DFT results

PuVF₆ (C2/m)
functional: r2SCAN+U
net moment m per formula unit: 7.00 μB

VPd5 (I41/amd)
functional: DFT (r2SCAN)
total spin moment: 0.00 μB/formula unit

Li₄AlBO₂N₂ (Pmmn)
functional: DFT (r2SCAN)
net magnetic moment: 0.00 μB per formula unit

Ti₁₅Mo₆Al₇ (R-3)
functional: DFT (PBEsol)
net moment m per formula unit: 0.00 μB